DFT results

With r2SCAN, we obtain for Th2GeN2Se2 (space group R-3m) a clamped-ion dielectric permittivity ε(∞) of 10.07, a lowest zone-center optical phonon frequency of 46 cm^-1, a frequency of the highest optical mode at the Γ point (LO–TO splitting included) of 607 cm^-1 and a mean infrared-active phonon frequency of 59 cm^-1.